First-principles data

formula & space group & theory & result \\
\hline
Sr2AgZn & Amm2, no. 38 & r2SCAN meta-GGA & states at the Fermi level per eV per atom of its element (Sr 4d) 0.75; states at the Fermi level per eV per atom of its element (Ag 4d) 0.027; states at the Fermi level per eV per atom of its element (Zn 3d) 0.005 \\
Tl2HfBr4F2 & C2/m, no. 12 & HSE06 hybrid DFT & calculated band gap 4.17 eV \\